Computed values

Calculations on InGeF7 (P21, No. 4) with DFT-r2SCAN (remark: signs depend on the cell's orientation) yield a clamped-ion electro-optic coefficient r61 of -0.06 pm/V, a clamped-ion electro-optic coefficient r32 of -0.01 pm/V, a clamped-ion electro-optic coefficient r41 of -0.04 pm/V, a clamped-ion electro-optic coefficient r12 of -0.06 pm/V, a clamped-ion electro-optic coefficient r63 of -0.04 pm/V and a clamped-ion electro-optic coefficient r52 of -0.04 pm/V.

Calculations on Be2GeSiP4 (I-4) with DFT-r2SCAN (remark: signs depend on the cell's orientation) yield a clamped-ion electro-optic coefficient r63 of -1.28 pm/V, a clamped-ion electro-optic coefficient r41 of -1.27 pm/V, a clamped-ion electro-optic coefficient r51 of 0.05 pm/V and a clamped-ion electro-optic coefficient r13 of 0.05 pm/V.

With DFT-r2SCAN, we obtain for LaInTeO6 (P312, No. 149) (remark: signs depend on the cell's orientation) a clamped-ion electro-optic coefficient r22 of 0.21 pm/V and a clamped-ion electro-optic coefficient r41 of 0.00 pm/V.

Calculations on MgTiRhAl (F-43m) with DFT-r2SCAN (remark: signs depend on the cell's orientation) yield a clamped-ion electro-optic coefficient r41 of -0.47 pm/V.

Calculations on Mg2ZnTeO6 (R3, No. 146) with DFT-r2SCAN (remark: signs depend on the cell's orientation) yield a clamped-ion electro-optic coefficient r33 of 0.80 pm/V, a clamped-ion electro-optic coefficient r13 of 0.29 pm/V, a clamped-ion electro-optic coefficient r11 of -0.41 pm/V, a clamped-ion electro-optic coefficient r51 of 0.29 pm/V, a clamped-ion electro-optic coefficient r41 of 0.00 pm/V and a clamped-ion electro-optic coefficient r22 of -0.21 pm/V.

Calculations on Al8SiO14 (Pmc21, No. 26) with DFT-r2SCAN (remark: signs depend on the cell's orientation) yield a clamped-ion electro-optic coefficient r33 of 0.05 pm/V, a clamped-ion electro-optic coefficient r51 of -0.08 pm/V, a clamped-ion electro-optic coefficient r23 of -0.09 pm/V, a clamped-ion electro-optic coefficient r42 of -0.09 pm/V and a clamped-ion electro-optic coefficient r13 of -0.08 pm/V.

Calculations on SrLaPSe (R3m) with r²SCAN and r²SCAN+rVV10 (remark: signs depend on the cell's orientation) yield a clamped-ion electro-optic coefficient r51 of 0.55 pm/V, a clamped-ion electro-optic coefficient r33 of 0.61 pm/V, a clamped-ion electro-optic coefficient r13 of 0.48 pm/V and a clamped-ion electro-optic coefficient r22 of -0.51 pm/V.

With r²SCAN and r²SCAN+rVV10, we obtain for MgZnTeSe (R3m, No. 160) (remark: signs depend on the cell's orientation) a clamped-ion electro-optic coefficient r22 of -2.00 pm/V, a clamped-ion electro-optic coefficient r33 of 2.11 pm/V, a clamped-ion electro-optic coefficient r13 of -0.91 pm/V and a clamped-ion electro-optic coefficient r51 of -0.97 pm/V.